crystal & symmetry & theory & result \\
\hline
rhombohedral MgCdO$_2$ & R3m, rhombohedral & MACE-MPA-0 (machine-learned potential) & cell volume (hexagonal axes) 174.2 Å³; number of formula units Z 3 \\
rhombohedral Ta$_5$V$_2$C$_6$Si & R3m, rhombohedral & PET-OMat-S (machine-learned potential) & cell volume (hexagonal axes, 42 atoms) 481.3 Å³ \\